Calculated properties

Compound & Space group & Case & Theory & Remark & Result \\
\hline
SnPb2Se3 & P-3m1 & - & DFT (PBEsol) & - & S_298.15 296.64 J/(mol K) \\
Ga3Ti4Y2C3 & C2/c & - & r2SCAN meta-GGA & - & convex hull distance ΔE_hull 58 meV atom⁻¹; atomization energy per atom 5.69 eV per atom; density of states at the Fermi energy 0.35 per eV per atom; bare Sommerfeld coefficient 9.8 mJ/(mol K²); density 5.62 g/cm³ \\
MnP-type NiGe & - & - & PBEsol+DMFT & - & Sommerfeld parameter γ 1.380 mJ/(mol K²) \\
SrPtTeO6 & P312 & - & r2SCAN meta-GGA & - & phonon contribution to the entropy (T = 50 K) 14.4 J/(mol K); phonon contribution to the entropy (T = 100 K) 46.8 J/(mol K); phonon contribution to the entropy (T = 200 K) 113.4 J/(mol K); phonon contribution to the entropy (T = 298 K) 171.9 J/(mol K); phonon contribution to the entropy (T = 600 K) 304.2 J/(mol K); phonon contribution to the entropy (T = 1000 K) 413.1 J/(mol K) \\
Sr4Ba3O7 & R-3m & - & r²SCAN, harmonic & - & upper-to-lower edge frequency ratio of the lowest phonon band gap (r2SCAN, 1 if no gap) 1; zero-point energy (r2SCAN) 36.1 meV atom⁻¹; vibrational entropy S_vib at 298 K (r2SCAN) 434 J/(mol K) \\
Ti5Te4 & I4/m & - & PBEsol+DMFT & - & Sommerfeld parameter γ 22.311 mJ/(mol K²) \\
mariinskite (Cr2BeO4) & - & - & r²SCAN+U & - & phonon contribution to the entropy (T = 50 K) 1.4 J/(mol K); phonon contribution to the entropy (T = 100 K) 9.1 J/(mol K); phonon contribution to the entropy (T = 200 K) 42.0 J/(mol K); phonon contribution to the entropy (T = 298 K) 79.8 J/(mol K); phonon contribution to the entropy (T = 600 K) 175.0 J/(mol K); phonon contribution to the entropy (T = 1000 K) 257.6 J/(mol K) \\
SnCuHf & P6_3mc & - & r2SCAN meta-GGA & - & phonon contribution to the entropy (T = 50 K) 14.4 J/(mol K); phonon contribution to the entropy (T = 100 K) 44.1 J/(mol K); phonon contribution to the entropy (T = 200 K) 87.9 J/(mol K); phonon contribution to the entropy (T = 298 K) 116.1 J/(mol K); phonon contribution to the entropy (T = 600 K) 167.4 J/(mol K); phonon contribution to the entropy (T = 1000 K) 205.5 J/(mol K) \\
RhCoTe6 & R-3 & - & r2SCAN meta-GGA & - & convex hull distance ΔE_hull 85 meV atom⁻¹; atomization energy per atom 3.13 eV per atom; density of states at the Fermi energy 0.38 per eV per atom; bare Sommerfeld coefficient 7.04 mJ/(mol K²); density 7.96 g/cm³; energy of formation including the spin-orbit interaction -0.157 eV per atom \\
Sc2Se3 & C2/m & - & r2SCAN meta-GGA & - & constant-volume heat capacity at 50 K 35.0 J/(mol K); constant-volume heat capacity at 100 K 80.0 J/(mol K); constant-volume heat capacity at 200 K 110.0 J/(mol K); constant-volume heat capacity at 298 K 117.5 J/(mol K); constant-volume heat capacity at 600 K 123.0 J/(mol K); constant-volume heat capacity at 1000 K 124.0 J/(mol K) \\
amorphous Hf59Al18Zr18Ti5 oxide & - & - & r²SCAN+rVV10 & a learned potential made the glass & phonon entropy Sph (T = 300 K) 2.26 k_B per atom; zero-point vibrational energy (ZPVE) 71.6 meV atom⁻¹ \\
SrPd6Al4 & P-6m2 & - & r2SCAN meta-GGA & - & convex hull distance ΔE_hull 31 meV atom⁻¹; atomization energy per atom 4.54 eV per atom; density of states at the Fermi energy 0.37 per eV per atom; bare Sommerfeld coefficient 9.7 mJ/(mol K²); density 7.59 g/cm³ \\
CuNpPO & P4/nmm & - & r²SCAN, harmonic, at constant volume & - & harmonic heat capacity CV at 298 K (r2SCAN) 88.4 J/(mol K) \\
VNb11B23H & P1 & element: H & r²SCAN, harmonic, at constant volume & - & harmonic heat capacity CV at 298 K (r2SCAN) 569 J/(mol K) \\
AgPdSrBa & Amm2 & - & r2SCAN meta-GGA & - & convex hull distance ΔE_hull 16 meV atom⁻¹; atomization energy per atom 3.13 eV per atom; density of states at the Fermi energy 0.46 per eV per atom; bare Sommerfeld coefficient 4.36 mJ/(mol K²); density 5.83 g/cm³ \\
Sb-substituted AuIn2 (6 of 14 In sites) & - & - & r2SCAN meta-GGA & it fails the test of stability & reaction volume change ΔV/V0 (elements → compound) 0.392 %; formation energy (E_form) -0.116 eV/atom; energy above the convex hull of competing phases 0.090 eV/atom \\
Ti4CBi2 & I4/mmm & - & r2SCAN meta-GGA & - & convex hull distance ΔE_hull 32 meV atom⁻¹; atomization energy per atom 4.88 eV per atom; density of states at the Fermi energy 0.48 per eV per atom; bare Sommerfeld coefficient 7.98 mJ/(mol K²); density 7.90 g/cm³; energy of formation including the spin-orbit interaction -0.440 eV per atom \\
Mg3IrO6 & R-3 & - & r²SCAN, quasi-harmonic to first order, at constant pressure, with the electrons' part, if any & - & heat capacity at constant pressure at 300 K (r2SCAN) 190 J/(mol K) \\
Sn4Bi2Se7 & C2/m & - & r²SCAN+rVV10 & - & phonon contribution to the entropy (T = 50 K) 129 J/(mol K); phonon contribution to the entropy (T = 100 K) 295 J/(mol K); phonon contribution to the entropy (T = 200 K) 500 J/(mol K); phonon contribution to the entropy (T = 298 K) 627 J/(mol K); phonon contribution to the entropy (T = 600 K) 852 J/(mol K); phonon contribution to the entropy (T = 1000 K) 1017 J/(mol K) \\
SnZnAg2Te2S2 & Fmm2 & - & r²SCAN+rVV10 & - & constant-volume heat capacity at 50 K 87.2 J/(mol K); constant-volume heat capacity at 100 K 140.8 J/(mol K); constant-volume heat capacity at 200 K 179.2 J/(mol K); constant-volume heat capacity at 298 K 189.6 J/(mol K); constant-volume heat capacity at 600 K 196.8 J/(mol K); constant-volume heat capacity at 1000 K 198.4 J/(mol K) \\
Cu3Sn alloyed with Ag at 6 of 30 Cu positions and Ga at 2 of 10 Sn positions & - & - & r2SCAN meta-GGA & it fails the test of stability & reaction volume change ΔV/V0 (elements → compound) -7.54 %; formation energy (E_form) 0.00910 eV/atom; energy above the convex hull of competing phases 0.049 eV/atom \\
SnPt2Sc & Pmmn & - & r2SCAN meta-GGA & - & convex hull distance ΔE_hull 74 meV atom⁻¹; atomization energy per atom 5.62 eV per atom; density of states at the Fermi energy 0.50 per eV per atom; bare Sommerfeld coefficient 4.72 mJ/(mol K²); density 13.11 g/cm³; energy of formation including the spin-orbit interaction -0.919 eV per atom \\
Pt5FeV4 & P4/mmm & - & r2SCAN meta-GGA & - & convex hull distance ΔE_hull 61 meV atom⁻¹; atomization energy per atom 5.74 eV per atom; density of states at the Fermi energy 0.56 per eV per atom; bare Sommerfeld coefficient 13.2 mJ/(mol K²); density 14.67 g/cm³; energy of formation including the spin-orbit interaction -0.562 eV per atom \\
Y6SiTe5 & C2/m & - & r²SCAN+rVV10 & - & convex hull distance ΔE_hull 0.0 meV atom⁻¹; atomization energy per atom 5.15 eV per atom; density of states at the Fermi energy 0.48 per eV per atom; bare Sommerfeld coefficient 13.6 mJ/(mol K²); density 5.83 g/cm³; energy of formation including the spin-orbit interaction -1.531 eV per atom \\
WAlYO6 & P-31c & - & r2SCAN meta-GGA & - & constant-volume heat capacity at 50 K 21.6 J/(mol K); constant-volume heat capacity at 100 K 58.5 J/(mol K); constant-volume heat capacity at 200 K 123.3 J/(mol K); constant-volume heat capacity at 298 K 162.0 J/(mol K); constant-volume heat capacity at 600 K 204.3 J/(mol K); constant-volume heat capacity at 1000 K 216.9 J/(mol K) \\
Nb2ScGe2 & P4/mbm & - & r2SCAN meta-GGA & - & convex hull distance ΔE_hull 102 meV atom⁻¹; atomization energy per atom 5.55 eV per atom; density of states at the Fermi energy 0.39 per eV per atom; bare Sommerfeld coefficient 4.55 mJ/(mol K²); density 7.20 g/cm³ \\
MnC4H4O4·4H2O & P-1 & - & r²SCAN+U+rVV10 & - & constant-volume heat capacity at 50 K 57 J/(mol K); constant-volume heat capacity at 100 K 125 J/(mol K); constant-volume heat capacity at 200 K 212 J/(mol K); constant-volume heat capacity at 298 K 278 J/(mol K); constant-volume heat capacity at 600 K 405 J/(mol K); constant-volume heat capacity at 1000 K 490 J/(mol K) \\
amorphous In2O3–ZnO (58.7 mol% In2O3, 41.3 mol% ZnO) & - & - & r²SCAN+rVV10 & a learned potential made the glass & phonon entropy Sph (T = 300 K) 2.77 k_B per atom; zero-point vibrational energy (ZPVE) 58.7 meV atom⁻¹ \\
InV2N & P6_3/mmc & at the lattice parameters of Ti2InN & PBEsol+DMFT & - & Sommerfeld parameter γ 13.804 mJ/(mol K²) \\
La2MgNiO6 & R-3 & - & r²SCAN+U & - & constant-volume heat capacity at 50 K 30 J/(mol K); constant-volume heat capacity at 100 K 79 J/(mol K); constant-volume heat capacity at 200 K 154 J/(mol K); constant-volume heat capacity at 298 K 193 J/(mol K); constant-volume heat capacity at 600 K 232 J/(mol K); constant-volume heat capacity at 1000 K 243 J/(mol K) \\
Zn6AuPt & R-3m & - & r2SCAN meta-GGA & - & convex hull distance ΔE_hull 84 meV atom⁻¹; atomization energy per atom 2.47 eV per atom; density of states at the Fermi energy 0.21 per eV per atom; bare Sommerfeld coefficient 4.08 mJ/(mol K²); density 11.26 g/cm³; energy of formation including the spin-orbit interaction -0.226 eV per atom \\
ZnNiLa2 & P2_1/m & - & r²SCAN, harmonic & - & upper-to-lower edge frequency ratio of the lowest phonon band gap (r2SCAN, 1 if no gap) 1.08; zero-point energy (r2SCAN) 18.8 meV atom⁻¹; vibrational entropy S_vib at 298 K (r2SCAN) 182.0 J/(mol K) \\